AgTeO4 (space group P21/c) was studied in r2SCAN, where its entropy of lattice vibrations at 50 K equals 7.2 J/(mol K), its entropy of lattice vibrations at 100 K equals 28.8 J/(mol K), its entropy of lattice vibrations at 200 K equals 76.8 J/(mol K), its entropy of lattice vibrations at 298 K equals 117.6 J/(mol K), its entropy of lattice vibrations at 600 K equals 207.6 J/(mol K) and its entropy of lattice vibrations at 1000 K equals 280.8 J/(mol K).
Experimentally, MoGe2 (I4/mmm) has a density of 8.91 g/cm³ (β, MoSi2 type, X-ray). tetragonal molybdenum digermanide (MoGe2) was studied in r2SCAN, where its formation energy relative to the convex hull equals 47 meV per atom, its atomisation energy per atom equals 4.56 eV atom⁻¹, its DOS at the Fermi level equals 0.12 per eV per atom, its bare electronic specific heat coefficient γ equals 0.81 mJ/(mol K²) and its crystal density equals 8.88 g/cc.
Within r2SCAN, BaMg3Ag2 (space group P6/mmm) is found to have a formation energy relative to the convex hull of 6 meV per atom, an atomisation energy per atom of 2.35 eV atom⁻¹, a DOS at the Fermi level of 0.52 per eV per atom, a bare electronic specific heat coefficient γ of 7.38 mJ/(mol K²) and a crystal density of 4.62 g/cc.
Within r2SCAN, Ta$_6$V$_3$Fe$_3$C$_2$ (space group Imm2) is found to have a formation energy relative to the convex hull of 62 meV per atom, an atomisation energy per atom of 6.82 eV atom⁻¹, a DOS at the Fermi level of 0.57 per eV per atom, a bare electronic specific heat coefficient γ of 18.8 mJ/(mol K²), a crystal density of 12.35 g/cc and a ΔH$_f$ (incl. SOC) of -0.323 eV atom⁻¹.
K4TlNp3Se8 (space group R-3m) was studied in r²SCAN+rVV10, where its formation energy relative to the convex hull equals 23 meV per atom, its atomisation energy per atom equals 4.20 eV atom⁻¹, its DOS at the Fermi level equals 0.29 per eV per atom, its bare electronic specific heat coefficient γ equals 10.9 mJ/(mol K²), its crystal density equals 5.85 g/cc and its ΔH$_f$ (incl. SOC) equals -1.497 eV atom⁻¹.
Within r2SCAN, TiMnIrSn (space group F$\bar{4}$3m) is found to have a Cv (T = 50 K) of 32.4 J/(mol K), a Cv (T = 100 K) of 66.8 J/(mol K), a Cv (T = 200 K) of 89.2 J/(mol K), a Cv (T = 298 K) of 94.8 J/(mol K), a Cv (T = 600 K) of 98.4 J/(mol K) and a Cv (T = 1000 K) of 99.2 J/(mol K).
Ti$_4$CoPd (space group P4/mmm) was studied in PBEsol+DMFT, where its linear specific heat coefficient γ equals 19.056 mJ/(mol K²).
Within PBEsol, CaHgO$_2$ (space group R$\bar{3}$m) is found to have a standard entropy at 298.15 K of 109.88 J/(mol K).
CaZrRuO$_6$ (space group P$\bar{3}$1c) was studied in r2SCAN, where its formation energy relative to the convex hull equals 120 meV per atom, its atomisation energy per atom equals 5.80 eV atom⁻¹, its DOS at the Fermi level equals 0.47 per eV per atom, its bare electronic specific heat coefficient γ equals 9.90 mJ/(mol K²) and its crystal density equals 4.58 g/cc.
Within r²SCAN, harmonic, at constant volume, HfZrO (space group P31m) is found to have a lattice specific heat at 298 K in the harmonic approximation (r2SCAN) of 65.7 J/(mol K).
MnAlSi (001) (space group P4/nmm) (film thickness 11.4 Å) was studied in PBEsol+DMFT, where its linear specific heat coefficient γ equals 30.81 mJ/(mol K²).
Within r²SCAN+rVV10, diselenium dichloride (Se2Cl2) (space group P2$_1$/c) is found to have an entropy of lattice vibrations at 50 K of 38.4 J/(mol K), an entropy of lattice vibrations at 100 K of 79.6 J/(mol K), an entropy of lattice vibrations at 200 K of 135.6 J/(mol K), an entropy of lattice vibrations at 298 K of 172.4 J/(mol K), an entropy of lattice vibrations at 600 K of 240.0 J/(mol K) and an entropy of lattice vibrations at 1000 K of 290.4 J/(mol K).